Computed values

HgSb2 (Cmcm) | r2SCAN+rVV10 | number of electrons in occupied 5d states per Hg atom: 9.9 | band center ε_5d − E_F of occupied Hg states: -7.37 eV | number of electrons in occupied 5s states per Sb atom: 1.8 | band center ε_5s − E_F of occupied Sb states: -9.45 eV | number of electrons in occupied 5p states per Sb atom: 3.4 | band center ε_5p − E_F of occupied Sb states: -3.37 eV
Hf3Ti2In (Cmmm), pressure: 6 GPa | HSE | electronic DOS in a window of about ±0.2 eV centered on the Fermi energy: 0.732 states/eV per atom
MgSnGeO5 (C2/c) | r²SCAN | harmonic mean of the directional hole effective masses: 2.274 m_e
YPO4 (P21/c), (001) surface, ending in half a plane of O over Y | r²SCAN | O surface-atom displacement along the outward normal, referenced to the slab center: 0.49 Å
Li7Ge2 (Cmmm) | r2SCAN + spin-orbit coupling (remark: The undoped crystal's own electrons and holes change the coefficient by 10 μV/K or more up to 10²¹ per cm³ at 300 K, up to 10²¹ at 600 K and up to 10²¹ at 900 K, and the second set's often at heavier doping and lower temperature too. Those values, of which some even have their sign reversed, hang on the overlap, and on giving electrons and holes the same relaxation time. r2SCAN can close a real gap. HSE06 gives these bands no gap) | intrinsic S_aa(300 K): -15 μV/K | intrinsic S_aa(600 K): -30 μV/K | intrinsic S_aa(900 K): -38 μV/K | S_b (undoped, 300 K): -8 μV/K | S_b (undoped, 600 K): -16 μV/K | S_b (undoped, 900 K): -17 μV/K
stannite CuZn2GaS4, holes | HSE06 + spin-orbit coupling | S at carrier concentration 1e+18 cm⁻³ and T = 600 K: 695 μV/K | S at carrier concentration 1e+19 cm⁻³ and T = 600 K: 497 μV/K | S at carrier concentration 1e+20 cm⁻³ and T = 600 K: 305 μV/K | S at carrier concentration 1e+21 cm⁻³ and T = 600 K: 137 μV/K
Ge3As2P (C2/m) | r2SCAN+rVV10 | first-neighbor distance r(Ge–P): 2.34 Å | first-neighbor distance r(Ge–As): 2.44 Å
CrFeB3 (Cmcm) | r²SCAN | worst-axis resistivity scaling figure of merit ρ_0 × λ: 27.0 ×10⁻¹⁶ Ω m²
KCaNpBr6 (P-31c) | r2SCAN+U | EFG V_zz (K): 0.00 ×10²¹ V/m² | EFG V_zz (Ca): 0.27 ×10²¹ V/m² | EFG asymmetry (Ca): 0.00 | size of the Ca NMR quadrupolar coupling C_Q: 0.265 MHz | max. NQR freq. (Ca): 0.057 MHz | EFG V_zz (Br): -7.53 ×10²¹ V/m²
Ti6NbZn (P4/mmm) | r²SCAN | heat of formation: -0.02 eV per atom
Tb3CuSiS7 (P63), at T = 300 K | r²SCAN | κ_lat (a axis): 2.0 W/(m K) | b-axis lattice thermal conductivity: 2.0 W/(m K) | κ_L,c: 2.6 W/(m K)
Pd2Se3 (R-3m) | DFT-LDA (remark: doubtful: it includes the strain energy of another functional's geometry) | heat of formation: -0.25 eV per atom
Sc4AuAsTe2 (P2/m) | r²SCAN | electronic density of states N(E_F) with SO coupling: 0.63 per eV per atom
SiO2 (P21/c), -0.75% biaxial strain in the (100) plane | r2SCAN+D4 | average electronic part of the relative permittivity: 2.205 | direction-averaged n(0): 1.485 [measured: unstrained SiO2 (amorphous): electronic permittivity = 2.25; unstrained SiO2 (quartz, P3121): refractive index = 1.54 (natural)]
dilithium tungstate-IV | r²SCAN | heat of formation: -2.42 eV per atom [measured: Li2WO4 (hexagonal, R-3): formation enthalpy = -1603.7 kJ/mol (298 K)]
Ag5Au3S4 (P1) | r²SCAN | CBM effective mass: 0.38 m_e